Q: What does r²SCAN give for HfNi4Al3 in R-3m?
A: The absorptive part of the interband relative permittivity at 0.5 eV is 47, the absorptive part of the interband relative permittivity at 0.75 eV is 34, the absorptive part of the interband relative permittivity at 1 eV is 25, the absorptive part of the interband relative permittivity at 1.25 eV is 18, the absorptive part of the interband relative permittivity at 1.5 eV is 17 and the absorptive part of the interband relative permittivity at 2 eV is 14.

Q: What does r²SCAN give for rock-salt cerium monosulfide?
A: The mean Bader basin volume V_Bader of Ce is 21.7 Å³ and the mean Bader basin volume V_Bader of S is 27.3 Å³.

Task: estimate the PBEsol+DMFT result for Mg2MoWSe8 in C2.
Answer: theoretical electronic band gap 0.0 eV

Q: What does r²SCAN give for a (010)-oriented surface of ZnTe (zinc telluride) in Pmmn (thickness t = 6.6 Å)?
A: The surface electron affinity χ is 3.6 eV.
When ZnTe (zincblende, F-43m) is measured, the surface electron affinity is 3.53 eV.

Q: What does r²SCAN give for ZnIn2SnO6 in Ibca?
A: The average sound velocity vm is 3.46 km s⁻¹, the highest acoustic velocity v_max over all propagation directions is 6.24 km s⁻¹, the min. single-crystal sound speed (all directions) is 2.75 km s⁻¹, the polycrystalline acoustic impedance is 41.6 MRayl and the Cahill–Watson–Pohl κL,min at T = 300 K is 1.09 W/m·K.

Task: estimate the HSE result for Cr2Al in P-3m1 (spin-parallel state).
Answer: density of states within about 0.4 eV of the Fermi energy 0.389 states/eV per atom and maximum site-projected spin moment 0.000 μB
As measured, Cr2Al (I4/mmm) has an ordered moment of 0.9 μB (for Cr, neutron diffraction).

Task: estimate the r2SCAN+rVV10 result for Ta(110) [Im-3m]/Pd(110) [Fm-3m], lattice match 3.
Answer: ideal work of separation 5.45 J/m^2, d_min (film–substrate) 2.55 angstrom and contact potential difference 0.0123 eV

Task: estimate the r2SCAN+rVV10 result for La2AgAlSe5 in Cmc21.
Answer: hole mass parallel to the c-axis 1.2 m0, mh* along a 1.8 m0 and hole mass along the b-axis 2.3 m0

Q: What does r2SCAN + spin-orbit coupling give for YbGa5 in I4/mmm (remark: The undoped crystal's own electrons and holes change the coefficient by 10 μV/K or more up to 10²¹ per cm³ at 300 K, up to 10²¹ at 600 K and up to 10²¹ at 900 K, and the second set's often at heavier doping and lower temperature too. Those values, of which some even have their sign reversed, hang on the overlap, and on giving electrons and holes the same relaxation time. r2SCAN can close a real gap)?
A: The intrinsic a-axis conductivity per unit relaxation time (σa/τ) at T = 300 K is 400 ×10¹⁸ per Ω m s, the intrinsic a-axis conductivity per unit relaxation time (σa/τ) at T = 600 K is 390 ×10¹⁸ per Ω m s, the intrinsic a-axis conductivity per unit relaxation time (σa/τ) at T = 900 K is 400 ×10¹⁸ per Ω m s, the intrinsic c-axis conductivity per unit relaxation time (σc/τ) at T = 300 K is 100 ×10¹⁸ per Ω m s, the intrinsic c-axis conductivity per unit relaxation time (σc/τ) at T = 600 K is 100 ×10¹⁸ per Ω m s and the intrinsic c-axis conductivity per unit relaxation time (σc/τ) at T = 900 K is 100 ×10¹⁸ per Ω m s.

Task: estimate the r²SCAN result for V_Nb^0 in Ca2YNbO6 in P21/c.
Answer: vacancy-induced change in total magnetic moment 1 μB

Q: What does r2SCAN+U give for Ca2AlTiO5 in Cc?
A: The modulus of elasticity in shear is 60.9 GPa, the tensile modulus is 158 GPa, the Poisson ratio is 0.30, the crystal density is 3.50 g/cm^3, the bulk modulus is 131 GPa and the universal anisotropy index (5G_V/GR + KV/KR − 6) is 0.31.

Q: What does r2SCAN+U give for CoGaCrO4 in P4122?
A: The magnetic moment is 0.0 μ_B/atom.